Simulation summary

* Mn12Fe17 [I-43m]: r2SCAN meta-GGA magnetic moment per atom 1.6 μB per atom
* YbPuGe2O7 [C2]: r2SCAN meta-GGA closest Ge–O contact distance 1.75 Å, closest Yb–O contact distance 2.24 Å, closest Pu–O contact distance 2.28 Å
* Al8Mn4La [#139]: r2SCAN meta-GGA per-axis rms displacement of La atoms from equilibrium at 0 K 0.033 Å, per-axis rms displacement of Mn atoms from equilibrium at 0 K 0.041 Å, per-axis rms displacement of Al atoms from equilibrium at 0 K 0.052 Å
* MoCaSr2O6 [#87]: r2SCAN+rVV10 magnetic moment per atom 0.0 μB per atom
* TaCoZn3N4 [#111]: r2SCAN meta-GGA E_f -0.2 eV per atom
* Zn4AuRh [#71]: r2SCAN meta-GGA density of states at the Fermi level 0.23 per eV per atom
* Sn4BaTe5 [#71]: r2SCAN+rVV10 Ba 5p orbital occupancy per atom 6.0, centroid of the occupied Ba 5p PDOS (E_VBM = 0) -13.63 eV, Sn 5s orbital occupancy per atom 1.9, centroid of the occupied Sn 5s PDOS (E_VBM = 0) -6.25 eV, Sn 5p orbital occupancy per atom 1.9, Te 5s orbital occupancy per atom 1.8
* Cu2AgAsTe4 [#121]: DFT (PBEsol) lowest q = 0 optical phonon frequency ν_opt (minus sign if imaginary) 37.30 cm⁻¹, κl,avg (300 K) 3.009 W/(m·K), in-plane (⊥ c) lattice thermal conductivity at 300 K 3.266 W/(m·K), c-axis lattice thermal conductivity at 300 K 2.493 W/(m·K), direction-averaged lattice contribution to the thermal conductivity at 300 K with every element isotopically pure 3.035 W/(m·K)
* Ba3Bi4 [Fdd2]: r2SCAN+rVV10 electron density-of-states effective mass 0.24 mₑ, 300 K effective density of conduction-band states NC 3e+18 cm⁻³, energy offset of the second conduction band from the first 0.23 eV, mh* 1.1 mₑ, hole density-of-states effective mass 3.8 mₑ, effective DOS Nv (T = 300 K) 1.9e+20 cm⁻³
* ZnCdMg2S4 [#121], N at the S position: r2SCAN with HSE06 band edges number of unpaired electrons in the +2 charge state 1, number of unpaired electrons in the +1 charge state 0.00, number of unpaired electrons in the 0 charge state 1, number of unpaired electrons in the -1 charge state 0.00
* Ga11AuBa [#12]: r2SCAN meta-GGA real permittivity ε′ at 633 nm -33, ε2 at 633 nm 34
* AuRh3Ba8 [#166]: r2SCAN+rVV10 ΔE_hull 23 meV per atom, cohesive energy (E_coh) 3.53 eV per atom, theoretical density 5.24 g/cm^3, DFT+SOC formation energy -0.264 eV per atom